Simulation summary

formula	space group	system	theory	remark	result
tetragonal C2Ca	No. 139	H_{i}, at the chemical potential limit most favorable to the defect	r2SCAN with HSE06 band edges	-	formation energy with Fermi level at valence band top (charge +1) -1.15 eV; formation energy with Fermi level at valence band top (charge 0) 1.39 eV; formation energy with Fermi level at valence band top (charge -1) 4.62 eV
Ag2MgSiSe3S	Cm	Al on Si's site, in the growth that favours it most	r2SCAN with HSE06 band edges	-	formation energy with Fermi level at valence band top (charge 0) 0.78 eV; formation energy with Fermi level at valence band top (charge -1) 0.94 eV
DyPtSb	F-43m	interstitial H, in the growth that favours it most	r2SCAN with HSE06 band edges	-	formation energy with Fermi level at valence band top (charge +1) 1.58 eV; formation energy with Fermi level at valence band top (charge -1) 2.03 eV
hexagonal BaTe	No. 194	F_{Te}, at the chemical potential limit most favorable to the defect	r2SCAN+rVV10 with HSE06 band edges	-	formation energy with Fermi level at valence band top (charge +1) -0.51 eV; formation energy with Fermi level at valence band top (charge 0) 1.44 eV
monoclinic AsSi	-	O_{As}, Wyckoff position 4i (0.33, 0, 0.33), at the chemical potential limit that most favours the defect	r2SCAN+rVV10 with HSE06 band edges	-	formation energy with Fermi level at valence band top (charge +1) 2.46 eV; formation energy with Fermi level at valence band top (charge -1) 3.07 eV
trigonal BaBi2O6	No. 162	Sn_{Bi}, μi fixed by the host's decomposition phases	r2SCAN with HSE06 band edges	-	formation energy with Fermi level at valence band top (charge 0) 1.48 eV; formation energy with Fermi level at valence band top (charge -1) 2.96 eV
monoclinic BiLaO4	No. 15	v_{La}, μi fixed by the host's decomposition phases	r2SCAN with HSE06 band edges	further charges may be stable	formation energy with Fermi level at valence band top (charge +2) 1.53 eV; formation energy with Fermi level at valence band top (charge +1) 2.71 eV; formation energy with Fermi level at valence band top (charge 0) 4.13 eV; formation energy with Fermi level at valence band top (charge -1) 5.49 eV; formation energy with Fermi level at valence band top (charge -2) 8.66 eV; formation energy with Fermi level at valence band top (charge -3) 10.15 eV
orthorhombic Al2Ca5Sb6	No. 55	v_{Sb}, Wyckoff site 4h, x = 0.02, y = 0.4, z = 0.5, growth conditions giving the lowest defect formation energy	r2SCAN+rVV10 with HSE06 band edges	-	formation energy with Fermi level at valence band top (charge +1) 0.79 eV; formation energy with Fermi level at valence band top (charge 0) 1.08 eV; formation energy with Fermi level at valence band top (charge -1) 1.56 eV
BaGe2	Pnma	In on Ge's site, site 4c at 0.42 0.25 0.59, in the growth that favours it most	r2SCAN with HSE06 band edges	-	formation energy with Fermi level at valence band top (charge -1) 1.15 eV
MgGe2O5	P-1	interstitial O, in the growth that favours it most	r2SCAN with HSE06 band edges	-	formation energy with Fermi level at valence band top (charge +2) 1.95 eV; formation energy with Fermi level at valence band top (charge +1) 2.68 eV; formation energy with Fermi level at valence band top (charge 0) 3.76 eV; formation energy with Fermi level at valence band top (charge -1) 6.53 eV; formation energy with Fermi level at valence band top (charge -2) 9.83 eV
orthorhombic AgBa2Si3	No. 70	Al_{Si}, Wyckoff site 32h, x = 0.11, y = 0.3, z = 0.88, growth conditions giving the lowest defect formation energy	r2SCAN with HSE06 band edges	-	formation energy with Fermi level at valence band top (charge 0) 0.50 eV; formation energy with Fermi level at valence band top (charge -1) 0.51 eV
orthorhombic N4Sr3W	No. 31	C_{N}, 4b lattice site, (x, y, z) = (0.2, 0.69, 0.55), growth limit where this defect forms most easily	r2SCAN with HSE06 band edges	further charges may be stable	formation energy with Fermi level at valence band top (charge +3) 0.19 eV; formation energy with Fermi level at valence band top (charge +2) 0.88 eV; formation energy with Fermi level at valence band top (charge +1) 1.39 eV; formation energy with Fermi level at valence band top (charge 0) 2.10 eV; formation energy with Fermi level at valence band top (charge -1) 3.69 eV
HgZnSe2	I-42d	Zn vacancy, in the growth that favours it most	r2SCAN+rVV10 with HSE06 band edges	-	formation energy with Fermi level at valence band top (charge +4) 1.75 eV; formation energy with Fermi level at valence band top (charge +3) 1.49 eV; formation energy with Fermi level at valence band top (charge +2) 1.17 eV; formation energy with Fermi level at valence band top (charge +1) 1.56 eV; formation energy with Fermi level at valence band top (charge 0) 1.43 eV; formation energy with Fermi level at valence band top (charge -2) 2.23 eV
orthorhombic BiMgSbSr2	No. 36	Li_{Mg}, at the chemical potential limit most favorable to the defect	r2SCAN+rVV10 with HSE06 band edges	-	formation energy with Fermi level at valence band top (charge 0) 0.76 eV; formation energy with Fermi level at valence band top (charge -1) 0.79 eV
K2NiF4-type Ca2GeO4	I4/mmm	O vacancy, site 4e at 0 0 0.16, in the growth that favours it most	r2SCAN with HSE06 band edges	further charges may be stable	formation energy with Fermi level at valence band top (charge +2) -4.01 eV; formation energy with Fermi level at valence band top (charge +1) -0.72 eV; formation energy with Fermi level at valence band top (charge 0) 2.10 eV
monoclinic AlO4Ta	No. 12	F_{O}, Wyckoff position 4i (0.14, 0, 0.03), at the chemical potential limit that most favours the defect	r2SCAN with HSE06 band edges	-	formation energy with Fermi level at valence band top (charge +1) -3.60 eV; formation energy with Fermi level at valence band top (charge 0) 1.21 eV; formation energy with Fermi level at valence band top (charge -1) 7.56 eV
tetragonal AgGeInTe4	No. 82	Ge_{In}, at the chemical potential limit most favorable to the defect	r2SCAN+rVV10 with HSE06 band edges	-	formation energy with Fermi level at valence band top (charge +1) -0.36 eV; formation energy with Fermi level at valence band top (charge 0) 0.41 eV; formation energy with Fermi level at valence band top (charge -1) 1.25 eV
cubic Cd7Te8Zn	No. 216	Li_{Zn}, at the chemical potential limit most favorable to the defect	r2SCAN+rVV10 with HSE06 band edges	-	formation energy with Fermi level at valence band top (charge +1) 1.24 eV; formation energy with Fermi level at valence band top (charge 0) 0.71 eV; formation energy with Fermi level at valence band top (charge -1) 0.79 eV
monoclinic O4TaTb	No. 15	v_{Ta}, at the chemical potential limit most favorable to the defect	r2SCAN with HSE06 band edges	-	formation energy with Fermi level at valence band top (charge -5) 17.70 eV
Be2PN3	Cmc21	Si on N's site, site 4a at 0 0.35 0.86, in the growth that favours it most	r2SCAN with HSE06 band edges	further charges may be stable	formation energy with Fermi level at valence band top (charge +2) 3.63 eV; formation energy with Fermi level at valence band top (charge +1) 5.92 eV; formation energy with Fermi level at valence band top (charge 0) 8.37 eV; formation energy with Fermi level at valence band top (charge -1) 12.13 eV
TlDySe2	R-3m	Zr on Dy's site, in the growth that favours it most	r2SCAN+rVV10 with HSE06 band edges	-	formation energy with Fermi level at valence band top (charge +1) -0.41 eV; formation energy with Fermi level at valence band top (charge 0) 0.58 eV; formation energy with Fermi level at valence band top (charge -1) 1.98 eV; formation energy with Fermi level at valence band top (charge -2) 3.90 eV; formation energy with Fermi level at valence band top (charge -3) 6.34 eV
B3 BeTe	-	Al_{Be}, at the chemical potential limit most favorable to the defect	r2SCAN with HSE06 band edges	-	formation energy with Fermi level at valence band top (charge +1) -0.67 eV; formation energy with Fermi level at valence band top (charge -1) 4.38 eV
gamma-O7Si2Y2	-	N_{O}, Wyckoff 2a (0, 0, 0), at the chemical potential limit that most favors the defect	r2SCAN with HSE06 band edges	-	formation energy with Fermi level at valence band top (charge 0) 2.19 eV; formation energy with Fermi level at valence band top (charge -1) 4.97 eV
olivine-type Mg2SiS4	Pnma	Si vacancy, in the growth that favours it most	r2SCAN with HSE06 band edges	further charges may be stable	formation energy with Fermi level at valence band top (charge +3) 0.10 eV; formation energy with Fermi level at valence band top (charge +2) -0.54 eV; formation energy with Fermi level at valence band top (charge +1) 0.74 eV; formation energy with Fermi level at valence band top (charge 0) 2.37 eV; formation energy with Fermi level at valence band top (charge -1) 5.41 eV; formation energy with Fermi level at valence band top (charge -2) 7.46 eV